First-principles data

1. Gd$_{2}$OS$_{2}$ (space group P2$_{1}$/c, monoclinic): DFT (r2SCAN) energy above the hull (EAH) 4 meV atom⁻¹, E$_{coh}$ per atom 6.24 eV/atom, mass per unit volume 6.55 g/cm3